Q: What does DFT-r2SCAN give for monoclinic NaP₄N₇ (space group C2/c, #15) (remark: without LO-TO splitting)?
A: The highest zone-center phonon frequency is 1385 cm-1.